Calculated properties

compound; symmetry; method; result
GaAl2P2As; P3m1; GGA-PBEsol; "unit cell volume 127.0 Å³; number of formula units Z 1"
CaB2TiO6; R-3c; MACE-MPA-0 (machine-learned potential); unit cell volume (hexagonal axes, Z = 6) 651.7 Å³
Mg₂Au₉Zn; P4/mmm; r²SCAN; "unit cell volume 205.2 Å³; number of atoms in the cell 12; volume per atom 17.10 Å³"
In₃Ga₂P₂Bi₃; C2; PET-MAD-S 1.6 (machine-learned potential); unit cell volume (Z = 2) 604.4 Å³
KNiO₂; Cmcm; r²SCAN; "unit cell volume 275.0 Å³; number of atoms in the cell 16; volume per atom 17.19 Å³"
MgSiSb₂; R3m; r²SCAN; unit cell volume (hexagonal axes, Z = 3) 370.4 Å³
La2PtSi3; Imm2; GGA-PBEsol; "unit cell volume 253.9 Å³; number of formula units Z 2"
sodium bismuthide; P3̄c1; r2SCAN+rVV10; "unit cell volume 725.8 Å³; number of atoms in the cell 24"
SnGeO4; I41/amd; GGA-PBEsol; unit cell volume (24 atoms) 276.3 Å³
SrHfO3; Pnma; r2SCAN0; unit cell volume (Z = 4) 270.0 Å³
cesium auride oxide; Pm3̄m; r²SCAN; "unit cell volume 194.1 Å³; number of formula units Z 1"
MgPdGa; I4mm; MACE-MPA-0 (machine-learned potential); "unit cell volume 97.99 Å³; number of formula units Z 2"
Ti3Pt3Ge2Sn; I-4m2; r²SCAN; "unit cell volume 328.8 Å³; number of atoms in the cell 18"
Hg₂SCN; C2/m; optB88-vdW; unit cell volume (20 atoms) 460.0 Å³
GaAl₂N₂P; Cm; PET-MAD-S 1.6 (machine-learned potential); "unit cell volume 160.3 Å³; number of formula units Z 2"
ZrTi₂Cr₂N₅; R3m; PET-OMat-S (machine-learned potential); "unit cell volume (hexagonal axes) 292.3 Å³; number of formula units Z 3"